Calculated properties

formula & symmetry & case & functional & remark & result & expt. \\
\hline
Sb-alloyed PdSn (Sb site fraction 1/12 on the Sn sublattice) & - & - & r2SCAN & - & relative volume change upon formation from the pure elements -8.78 %; heat of formation (ΔH_form) -0.5596 eV/atom; E(compound) − E(competing phases) 0.0038 eV/atom & - \\
KScS₂ & #166 & - & r2SCAN & - & constant-volume heat capacity at 50 K 19.2 J/(mol K); constant-volume heat capacity at 100 K 54.4 J/(mol K); constant-volume heat capacity at 200 K 83.6 J/(mol K); constant-volume heat capacity at 298 K 92.0 J/(mol K); constant-volume heat capacity at 600 K 97.6 J/(mol K); constant-volume heat capacity at 1000 K 99.2 J/(mol K) & - \\
Ir₃Ni₃Cu & #8 & - & PBEsol+DMFT & - & Sommerfeld coefficient 31.129 mJ/(mol K²) & - \\
Th₄Si₃S & #139 & - & r2SCAN & - & distance to the convex hull 0.0 meV per atom; cohesive energy 6.19 eV atom⁻¹; total DOS at the Fermi energy 0.41 per eV per atom; band value of the electronic specific heat coefficient 7.68 mJ/(mol K²); density ρ 8.10 g/cc; energy of formation including the spin-orbit interaction -1.108 eV atom⁻¹ & - \\
Cu3MnSe4 & I-42m & - & r2SCAN & - & S_vib(50 K) 52.0 J/(mol K); S_vib(100 K) 126.4 J/(mol K); S_vib(200 K) 237.6 J/(mol K); S_vib(298 K) 312.0 J/(mol K); S_vib(600 K) 448.0 J/(mol K); S_vib(1000 K) 548.8 J/(mol K) & - \\
amorphous B45N45C10 at 1.925 g/cm³ & - & - & r²SCAN+rVV10 & a learned potential made the glass & vibrational entropy at room temperature 0.954 k_B per atom; E_ZPE 146 meV per atom & - \\
Zr₂Fe₃Si & #194 & - & PBEsol+DMFT & - & Sommerfeld coefficient 96.96 mJ/(mol K²) & - \\
Ga8Al3 & C2/m & - & r2SCAN & - & distance to the convex hull 126 meV per atom; cohesive energy 2.92 eV atom⁻¹; total DOS at the Fermi energy 0.37 per eV per atom; band value of the electronic specific heat coefficient 9.6 mJ/(mol K²); density ρ 5.64 g/cc & - \\
Ba4TiNb3O12 & Im-3m & - & r²SCAN+U & - & distance to the convex hull 2 meV per atom; total DOS at the Fermi energy 0.25 per eV per atom; band value of the electronic specific heat coefficient 11.8 mJ/(mol K²); density ρ 6.54 g/cc & - \\
spinel cadmium chromite (CdCr2O4) & - & - & r²SCAN+U & - & constant-volume heat capacity at 50 K 14.7 J/(mol K); constant-volume heat capacity at 100 K 42.7 J/(mol K); constant-volume heat capacity at 200 K 97.3 J/(mol K); constant-volume heat capacity at 298 K 128.8 J/(mol K); constant-volume heat capacity at 600 K 161.0 J/(mol K); constant-volume heat capacity at 1000 K 169.4 J/(mol K) & - \\
ScTa₂O₆ & #150 & - & r2SCAN & - & distance to the convex hull 101 meV per atom; cohesive energy 7.29 eV atom⁻¹; total DOS at the Fermi energy 0.33 per eV per atom; band value of the electronic specific heat coefficient 7.02 mJ/(mol K²); density ρ 8.05 g/cc; energy of formation including the spin-orbit interaction -3.183 eV atom⁻¹ & - \\
Au₂GaAl & #160 & - & r2SCAN & - & distance to the convex hull 121 meV per atom; cohesive energy 3.51 eV atom⁻¹; total DOS at the Fermi energy 0.32 per eV per atom; band value of the electronic specific heat coefficient 3.00 mJ/(mol K²); density ρ 11.25 g/cc; energy of formation including the spin-orbit interaction -0.201 eV atom⁻¹ & - \\
Hf₂Rh₃Pd₃ & #47 & - & r2SCAN & - & distance to the convex hull 41 meV per atom; cohesive energy 5.96 eV atom⁻¹; total DOS at the Fermi energy 0.75 per eV per atom; band value of the electronic specific heat coefficient 14.24 mJ/(mol K²); density ρ 13.28 g/cc; energy of formation including the spin-orbit interaction -0.792 eV atom⁻¹ & - \\
Co₃Ga & - & (100)-oriented slab, about 7 Å thick, with aluminum in place of the outermost gallium & PBEsol+DMFT & - & Sommerfeld coefficient 66.36 mJ/(mol K²) & - \\
Y2Ga3Ge & Pmm2 & - & r2SCAN & - & distance to the convex hull 0.0 meV per atom; cohesive energy 4.20 eV atom⁻¹; total DOS at the Fermi energy 0.29 per eV per atom; band value of the electronic specific heat coefficient 4.14 mJ/(mol K²); density ρ 6.19 g/cc & - \\
Zr₃Ti₃Pb₂ & #187 & - & PBEsol+DMFT & - & Sommerfeld coefficient 26.744 mJ/(mol K²) & - \\
Ca2IrGe2 & P4/mbm & - & r2SCAN & - & distance to the convex hull 55 meV per atom; cohesive energy 4.51 eV atom⁻¹; total DOS at the Fermi energy 0.31 per eV per atom; band value of the electronic specific heat coefficient 3.70 mJ/(mol K²); density ρ 6.84 g/cc; energy of formation including the spin-orbit interaction -0.696 eV atom⁻¹ & - \\
Hf₆Fe₅Co & #71 & - & r2SCAN & - & distance to the convex hull 48 meV per atom; cohesive energy 5.70 eV atom⁻¹; total DOS at the Fermi energy 0.33 per eV per atom; band value of the electronic specific heat coefficient 9.4 mJ/(mol K²); density ρ 12.59 g/cc; energy of formation including the spin-orbit interaction -0.192 eV atom⁻¹ & - \\
Sc₅Ni₄Ir & #123 & - & r2SCAN & - & distance to the convex hull 11 meV per atom; cohesive energy 5.19 eV atom⁻¹; total DOS at the Fermi energy 0.57 per eV per atom; band value of the electronic specific heat coefficient 13.3 mJ/(mol K²); density ρ 6.85 g/cc; energy of formation including the spin-orbit interaction -0.595 eV atom⁻¹ & - \\
TiCu₂Co₂ & #139 & - & PBEsol+DMFT & - & Sommerfeld coefficient 119.60 mJ/(mol K²) & - \\
BaSr2Au & R3m & - & r2SCAN & - & distance to the convex hull 23 meV per atom; cohesive energy 2.69 eV atom⁻¹; total DOS at the Fermi energy 0.12 per eV per atom; band value of the electronic specific heat coefficient 1.12 mJ/(mol K²); density ρ 4.36 g/cc & - \\
La₂YbSi₂ & #127 & - & r2SCAN & - & distance to the convex hull 0.0 meV per atom; cohesive energy 4.62 eV atom⁻¹; total DOS at the Fermi energy 0.56 per eV per atom; band value of the electronic specific heat coefficient 6.55 mJ/(mol K²); density ρ 6.20 g/cc; energy of formation including the spin-orbit interaction -0.780 eV atom⁻¹ & - \\
CuSnSeS₂ & #12 & using the PdSnSeS₂ cell parameters & PBEsol+DMFT & - & Sommerfeld coefficient 5.305 mJ/(mol K²) & - \\
Tb5CuBi3 & P-62m & - & r²SCAN+rVV10 & - & distance to the convex hull 29 meV per atom; total DOS at the Fermi energy 0.77 per eV per atom; band value of the electronic specific heat coefficient 16.38 mJ/(mol K²); density ρ 10.42 g/cc; total magnetic moment μ_tot excluding 4f electrons 0.00 μB per formula unit; energy of formation including the spin-orbit interaction -0.792 eV atom⁻¹ & - \\
Sc₄ZrZn & #123 & - & r2SCAN & - & distance to the convex hull 59 meV per atom; cohesive energy 3.97 eV atom⁻¹; total DOS at the Fermi energy 1.07 per eV per atom; band value of the electronic specific heat coefficient 15.18 mJ/(mol K²); density ρ 4.11 g/cc & - \\
Ca₆Ir₅Al₇ & #193 & - & r2SCAN & - & distance to the convex hull 13 meV per atom; cohesive energy 4.78 eV atom⁻¹; total DOS at the Fermi energy 0.73 per eV per atom; band value of the electronic specific heat coefficient 31.0 mJ/(mol K²); density ρ 6.90 g/cc; energy of formation including the spin-orbit interaction -0.710 eV atom⁻¹ & - \\
Sn₀.₅₇In₀.₂Ga₀.₁₄Zn₀.₀₉O₁.₇₄ glass & - & - & r²SCAN+rVV10 & a learned potential made the glass & vibrational entropy at room temperature 2.42 k_B per atom; E_ZPE 67.0 meV per atom & - \\
IrCo₂PtSi₄ & #47 & - & PBEsol+DMFT & - & Sommerfeld coefficient 26.160 mJ/(mol K²) & - \\
Sc5Cu4Al & P4/mmm & - & r2SCAN & - & distance to the convex hull 6 meV per atom; cohesive energy 4.24 eV atom⁻¹; total DOS at the Fermi energy 0.67 per eV per atom; band value of the electronic specific heat coefficient 15.8 mJ/(mol K²); density ρ 4.81 g/cc & - \\
HfNi₄Au & #216 & - & r2SCAN & - & distance to the convex hull 0.0 meV per atom; cohesive energy 5.16 eV atom⁻¹; total DOS at the Fermi energy 0.62 per eV per atom; band value of the electronic specific heat coefficient 8.70 mJ/(mol K²); density ρ 13.17 g/cc; energy of formation including the spin-orbit interaction -0.438 eV atom⁻¹ & - \\
half-Heusler YbPdBi & - & - & r²SCAN+rVV10 & - & distance to the convex hull 0.0 meV per atom; cohesive energy 3.96 eV atom⁻¹; total DOS at the Fermi energy 2.07 per eV per atom; band value of the electronic specific heat coefficient 14.61 mJ/(mol K²); density ρ 10.97 g/cc; energy of formation including the spin-orbit interaction -0.878 eV atom⁻¹ & Sommerfeld coefficient 240 mJ/(mol K²) (MgAgAs type) \\
Rb₃AuGe₄ & #59 & - & r2SCAN & - & S_vib(50 K) 88.8 J/(mol K); S_vib(100 K) 185.6 J/(mol K); S_vib(200 K) 308.0 J/(mol K); S_vib(298 K) 384.0 J/(mol K); S_vib(600 K) 521.6 J/(mol K); S_vib(1000 K) 623.2 J/(mol K) & - \\